First-principles data

Sr2AgCuS2F2 (space group P-4m2, #115) by DFT (r2SCAN) => electron effective mass in the ab plane 0.35 m_0, c-axis electron effective mass 0.52 m_0
YAuZn11 (space group C2/m) by DFT (r2SCAN) => orbital-resolved DOS at E_F for Y 4d (eV⁻¹ per Y atom) 0.82, orbital-resolved DOS at E_F for Au 5d (eV⁻¹ per Au atom) 0.065, orbital-resolved DOS at E_F for Zn 3d (eV⁻¹ per Zn atom) 0.007
Ca2Na2SeTeF2 (space group P4mm, #99) by SevenNet-0 (machine-learned potential) => lowest Γ-point phonon frequency excluding acoustic modes (imaginary reported as negative) 34.70 cm^-1
SeO2 (space group P42/mbc), -3.6% uniaxial strain along [100] by GW (G0W0 from r2SCAN) => computed direct band gap 5.521 eV, median ħω of optical transitions 8.970 eV
Ti2WCo (space group P4/mmm, #123) by DFT (r2SCAN) (remark: the magnetic order is undecided) => largest site-resolved magnetic moment 1.23 μB, magnetization 0.00 T, absolute spin polarisation at the Fermi level 0.00 %, magnetic energy difference ΔE = E_other − E_FM (lowest-energy other order) -4 meV per magnetic atom
BaLa2Ag (space group P4mm, #99) by DFT (r2SCAN) => net spin moment 0.32 μ_B/atom
YMgPdZn (space group F-43m, #216) by DFT (r2SCAN) => color coordinate L* 77, CIE a* 9, CIE 1976 b* coordinate 34, metric chroma C*_ab 35
Cs2Ca2PAs (space group I-4m2, #119) by hybrid DFT (HSE06) => mean atomic volume 36.2 Å³/atom
TiVSn2S8 (space group P-3m1, #164) by DFT (LDA) => mean atomic volume 19.1 Å³/atom
ZrCoC (space group P-62m, #189), (10-10) surface, film 15.4 angstroms in thickness by hybrid DFT (HSE06) (remark: doubtful: the cells may be in different spin or electronic states, so their differences needn't come from the stated change) => density of states within about 0.2 eV of the Fermi energy 0.116 states/eV per atom, spin polarization near the Fermi level 85.20 %, maximum atom-resolved spin moment 1.838 μB
Ti4Ta2Nb5 (space group P-1, #2) by DFT (r2SCAN) => mean atomic volume 17.7 Å³/atom
a-S50Ge39Si11 by r2SCAN+rVV10 (remark: a learned potential made the glass) => electronic dielectric constant 9.14, static permittivity ε_s 15.2